| formula | symmetry | case | method | remark | result |
|---|---|---|---|---|---|
| Mo₄RuSi₃ | I4/mcm, #140 | - | DFT-r2SCAN | - | largest atomic magnetic moment 0.68 Bohr magnetons; magnetisation μ_0M 0.11 T; absolute spin polarisation at the Fermi level 25 %; energetic preference for ferromagnetism over the lowest-lying alternative ordering 5 meV per magnetic atom |
| F₅GeSb | P1, #1 | - | HSE06+BSE | - | lowest direct exciton binding energy 1.098 eV; energy of the first bright exciton 4.509 eV; n_BSE(589 nm) 1.964 |
| CsRbNaBi | P63mc | - | r2SCAN+rVV10 | - | VB1–VB2 splitting 0.00 eV |
| C₁₃H₁₈N₄O₃S | P-1, #2 | - | r2SCAN+rVV10 | - | DOS effective mass m_d* of the conduction band 6.7 m0; CB effective density of states at 300 K 4.3e+20 per cm³; gap to the next-higher conduction band 0.00 eV; hole effective mass m_h* 6.6 m0; valence-band density-of-states effective mass 6.0 m0; VB effective density of states at 300 K 3.7e+20 per cm³ |
| Mo₃W | P2/m, #10 | +1.5% uniaxial strain parallel to [001] | PET-OMat-S (machine-learned potential) | - | E_strained − E_unstrained 3.489 meV/atom; σ_uniaxial (tensile > 0) 4.623 GPa |
| Ba₂MgSn₃Zn₄ | P-4m2, #115 | - | DFT-r2SCAN | - | ⟨V_Bader⟩(Ba) 27.7 Å^3; ⟨V_Bader⟩(Mg) 9.8 Å^3; ⟨V_Bader⟩(Zn) 22.7 Å^3; ⟨V_Bader⟩(Sn) 32.1 Å^3 |
| Nb₅PbSe₈ | C2/m, #12 | - | DFT-r2SCAN | - | free-carrier plasma frequency 1.82 eV; square root of the mean-square Fermi velocity 2.85 ×10⁵ m/s; product of electrical resistivity ρ and carrier mean free path λ 48.2 ×10⁻¹⁶ Ω m²; ω_p,min 0.86 eV; maximum Drude plasma frequency 2.67 eV; best-axis ρλ 23.6 ×10⁻¹⁶ Ω m² |
| ScZrPd2 | Fm-3m | - | DFT-r2SCAN | - | ΔH_f -0.74 eV per atom |
| CuLaSSrTe₂ | Cmcm, #63 | - | r2SCAN + spin-orbit coupling | The undoped crystal's own electrons and holes change the coefficient by 10 μV/K or more up to 10¹⁸ per cm³ at 900 K, and the second set's often at heavier doping and lower temperature too. Those values hang on the gap, and on giving electrons and holes the same relaxation time. r2SCAN usually makes a gap too narrow. HSE06 gives these bands a gap of 1.07 eV | intrinsic Seebeck coefficient along the a axis at 600 K -84 uV/K; intrinsic Seebeck coefficient along the a axis at 900 K -117 uV/K; thermoelectric power of the undoped crystal parallel to the b axis at 600 K -19 uV/K; thermoelectric power of the undoped crystal parallel to the b axis at 900 K -27 uV/K; intrinsic Seebeck coefficient along the c axis at 600 K -499 uV/K; intrinsic Seebeck coefficient along the c axis at 900 K -375 uV/K |
| AsS₂Te | P1, #1 | - | r2SCAN and r2SCAN+rVV10 | signs depend on the cell's orientation | r22 (ionic) 7.44 pm/V; r33 (ionic) 1.42 pm/V; r62 (ionic) 1.62 pm/V; r42 (ionic) 0.04 pm/V; r23 (ionic) 0.37 pm/V; r12 (ionic) 0.49 pm/V |
| C₇H₂ClF₃O₂ | P2₁/c, #14 | - | r2SCAN+rVV10 shifted to the HSE06 gap | - | long-wavelength refractive index 1.76; clamped-ion dielectric permittivity ε(∞) 3.09; real part of the complex refractive index at 589 nm 1.81; birefringence in the long-wavelength limit 0.491; Δn(589 nm) 0.555; ν_d 20 |
| Ga₂GeO₅ | Cmcm, #63 | Ge vacancy | r2SCAN with HSE06 band edges | - | no-phonon line energy for hole trapping by the defect in charge state -2 2.78 eV; relaxation energy for hole capture in charge state -2 1.53 eV; mean phonon energy of the q → q + 1 hole-capture transition with q = -2 42 meV; lower limit of the Huang-Rhys parameter for hole capture at q = -2 35.9; classical NMP hole-capture barrier (initial charge state -2) 0.26 eV; PL peak position for radiative hole capture by the -2 charge state 1.25 eV |
| Pm-3m Ca3SnO(100) on Pnma NdBO3(101) | - | - | r2SCAN+rVV10 | - | interfacial work of separation 1.11 J m-2; shortest film–substrate distance 2.22 angstrom; interface dipole potential 0.70 eV |
| As₂In₃LiS₂ | P-4m2, #115 | (001) slab | DFT-r2SCAN | may be polar | surface energy per unit area 0.89 J m-2 |
| Co₅HfSc₄ | P4/mmm, #123 | - | DFT-r2SCAN | - | real part of the dielectric constant at a wavelength of 633 nm 9.6; ε″(633 nm) 14 |
| P63/mmc MnSb(10-10) on Fd-3m ZnAl2S4(110) | - | - | r2SCAN+rVV10 with HSE06 band edges | this method failed a lab check: a barrier's change between two metals on one substrate | n-type Schottky barrier height 0.89 eV; p-type Schottky barrier height 2.53 eV |
| permingeatite (Cu₃SbSe₄) | - | -1% uniaxial strain parallel to [001] | DFT-PBEsol | - | electronic density of states near the Fermi level (within about 0.2 eV) 0.328 states/eV per atom; E_strained − E_unstrained 0.348 meV/atom; σ_uniaxial (tensile > 0) -0.379 GPa |
| Er5(BO3)2F9 | C2/c | - | DFT-r2SCAN | - | electric field gradient V_zz at B 2.92 ×10²¹ V/m²; B-site field-gradient asymmetry parameter 0.05; magnitude of e²qQ/h at the B site 2.86 MHz; highest B NQR frequency 1.43 MHz |
| TiZr₄ | I4/m, #87 | - | r2SCAN+SOC | - | cell volume per atom 22.1 Å³/atom |
| BGeLiS₄ | I-4, #82 | - | DFT-r2SCAN | - | CBM effective mass 1.30 m0 |
| Au₂Ga₂Pd₃ | C2/m, #12 | uniaxial strain ∥ [001]: -3%, transverse dimensions constant | DFT-PBEsol | - | electronic density of states near the Fermi level (within about 0.2 eV) 0.322 states/eV per atom; E_strained − E_unstrained 8.908 meV/atom; σ_uniaxial (tensile > 0) -6.398 GPa |
| CaIn₄Pt | Cmcm, #63 | - | DFT-r2SCAN | - | electric field gradient V_zz at Ca 2.48 ×10²¹ V/m²; Ca-site field-gradient asymmetry parameter 0.17; magnitude of e²qQ/h at the Ca site 2.45 MHz; highest Ca NQR frequency 0.523 MHz |
| F₉Na₂PuRb₃ | P-3m1, #164 | - | r2SCAN+U | - | rubidium 4p occupation number per atom 6.0; occupied Rb 4p band center relative to the valence band maximum -8.06 eV; plutonium 6d occupation number per atom 1.2; occupied Pu 6d band center relative to the valence band maximum -3.90 eV; plutonium 5f occupation number per atom 4.7; occupied Pu 5f band center relative to the valence band maximum -1.38 eV |
| sodium yttrium borohydride | C222₁, #20 | - | DFT-r2SCAN | - | CBM effective mass 1.70 m0 |